Formula & Space group & Theory & Remark & Result \\
\hline
ZrWO4 & Cmmm & DFT-PBEsol & - & cell volume V 143.7 Å³; number of formula units Z 2; volume per atom 11.97 Å³ \\
KFeO3 & R-3m & DFT-r2SCAN & - & cell volume V (hexagonal axes) 379.5 Å³; number of formula units Z 6 \\
Zr4Co2FeNiIn2 & Amm2 & DFT-PBE & - & cell volume V (Z = 2) 343.5 Å³; volume per atom 17.18 Å³ \\
Sr2PtAl & R3m & DFT-PBEsol & - & cell volume V (hexagonal axes, Z = 3) 394.0 Å³; volume per atom 32.84 Å³ \\
In7Sn2 & P-31m & OFR2 & - & cell volume V 231.8 Å³; number of atoms in the cell 9 \\
LaCu2InO5 & P-1 & DFT-r2SCAN & - & cell volume V (Z = 6) 730.6 Å³ \\
Ba5Al12 & Immm & DFT-PBE & - & cell volume V 984.0 Å³; number of formula units Z 2; volume per atom 28.94 Å³ \\
Ca8Mg2Ir & C2/m & DFT-r2SCAN & - & cell volume V 739.9 Å³; number of formula units Z 2 \\
AlSn2GeC3N & Pm & DFT-HSE06 & - & cell volume V (8 atoms) 108.2 Å³; volume per atom 13.52 Å³ \\
Na2AgI3 & P-3m1 & DFT-PBEsol & - & cell volume V 183.7 Å³; number of atoms in the cell 6; volume per atom 30.61 Å³ \\
Cs2ZnSiS4 & C2 & DFT-r2SCAN & - & cell volume V 492.5 Å³; number of formula units Z 2 \\
W2MoO9 & P4/mmm & DFT-PBE & - & cell volume V (12 atoms) 167.6 Å³ \\
MgTa2O6 & C2/m & HSE12s+SOC & doubtful: the cells may differ in a second way, such as a distortion that only some of them made, so their differences needn't come from the stated change & cell volume V 219.8 Å³; number of formula units Z 2 \\
Sc2InYN4 & P2/m & PET-OMat-S (machine-learned potential) & - & cell volume V (Z = 1) 101.7 Å³ \\
Hf3Si5C8 & P3m1 & DFT-PBEsol & - & cell volume V (16 atoms) 197.8 Å³; volume per atom 12.36 Å³ \\
NbSn2Te4Se2 & C2/m & r2SCAN+D3(BJ) & - & cell volume V 527.6 Å³; number of formula units Z 2 \\
ScInN2 & P-6m2 & DFT-PBEsol & - & cell volume V (4 atoms) 55.76 Å³; volume per atom 13.94 Å³ \\
Mg4STe3 & R3m & DFT-PBEsol & - & cell volume V (hexagonal axes) 729.7 Å³; number of atoms in the cell 24 \\
InF3 & Pm-3m & DFT-PBEsol & - & cell volume V 71.24 Å³; number of formula units Z 1 \\
NbVCSi & R3m & DFT-r2SCAN & - & cell volume V (hexagonal axes) 154.3 Å³; number of formula units Z 3 \\
SrEu2Zn & Cmcm & r2SCAN+rVV10 & - & cell volume V 581.9 Å³; number of formula units Z 4 \\
Li6Sn2O7 & P-1 & DFT-r2SCAN & - & cell volume V (Z = 1) 153.3 Å³ \\
rutile VO2 & P4_2/mnm & DFT-PBEsol & - & cell volume V (Z = 2) 57.76 Å³ \\
MgMn2Ni3As3 & Imm2 & DFT-r2SCAN & - & cell volume V (18 atoms) 270.2 Å³ \\